DFT results

| compound | symmetry | functional | remark | result |
|---|---|---|---|---|
| FeCo2B | Pnma, No. 62 | PBE | - | volume of the unit cell (Z = 4) 152.8 Å³ |
| Ca2Au4Zn3In | P-4m2 | r2SCAN | - | conventional cell volume (Z = 1) 207.9 Å³ |
| Er2TeSe2 | Immm | r²SCAN+rVV10 | - | volume of the conventional unit cell (Z = 2) 305.7 Å³ |
| PrNi2Sb2 | P4/nmm, No. 129 | r2SCAN | - | unit cell volume 199.4 Å³; number of atoms in the cell 10; volume per atom 19.94 Å³ |
| K2SrCr2O8 | R-3m | r²SCAN+rVV10 | - | volume of the unit cell (hexagonal axes, 39 atoms) 566.3 Å³ |
| ZrVN2 | Imm2, No. 44 | PET-OMat-S (machine-learned potential) | - | conventional cell volume (8 atoms) 84.76 Å³ |
| MgZrS3 | R-3, No. 148 | r²SCAN+rVV10 | - | cell volume (hexagonal axes, Z = 6) 626.4 Å³; volume per atom 20.88 Å³ |
| GaAlP2 | P3m1, No. 156 | SCAN | - | cell volume 82.00 Å³; number of atoms in the cell 4 |
| Ta5ZrC3 | P3m1, No. 156 | MACE-MPA-0 (machine-learned potential) | - | unit cell volume (9 atoms) 127.8 Å³ |
| Sr2FeTaO6 | P21/c, No. 14 | PBEsol | not the ground state | unit cell volume 247.5 Å³; number of formula units Z 2 |
| Sr2PtZn | R3m, No. 160 | r²SCAN+rVV10+SOC | - | unit cell volume (hexagonal axes) 389.7 Å³; number of atoms in the cell 12 |
| HfTiSi4 | Amm2, No. 38 | PBEsol | - | unit cell volume 180.0 Å³; number of formula units Z 2; volume per atom 15.00 Å³ |
| SrRhGa4 | Pmma, No. 51 | r2SCAN | - | volume of the conventional unit cell 232.4 Å³; number of formula units Z 2 |
| aluminium arsenide | Pa-3, No. 205 | PBEsol | - | conventional cell volume 334.1 Å³; number of atoms in the cell 16 |
| Pd2Pt13 | P-1, No. 2 | PET-OMat-S (machine-learned potential) | - | conventional cell volume 233.4 Å³; number of formula units Z 1 |
| Na5SbO5 | C2, No. 5 | r2SCAN | - | unit cell volume (Z = 2) 288.6 Å³ |
| rock-salt PbTe | Fm-3m | PBE | - | volume of the unit cell 281.6 Å³; number of atoms in the cell 8 |
| TaNb2 | P4/mmm, No. 123 | PBEsol | - | volume of the conventional unit cell 105.4 Å³; number of formula units Z 2 |
| In5Bi3 | I4/mcm, No. 140 | LDA | - | cell volume (Z = 4) 862.7 Å³; volume per atom 26.96 Å³ |
| ScZrCu6 | P4/mmm, No. 123 | r2SCAN | - | cell volume 116.6 Å³; number of formula units Z 1 |
| titanium(IV) oxide | P6222, No. 180 | LDA | - | volume of the conventional unit cell (9 atoms) 172.4 Å³; volume per atom 19.16 Å³ |
| potassium tellurate(IV) | R3, No. 146 | r²SCAN+rVV10 | - | cell volume V (hexagonal axes, 18 atoms) 363.1 Å³ |
| Ag2ReCl6 | Fm-3m | PBEsol | - | unit-cell volume 809.4 Å³; number of atoms in the cell 36 |
| Fe2RuNi | P2/m, No. 10 | PBEsol | - | cell volume (Z = 1) 45.77 Å³; volume per atom 11.44 Å³ |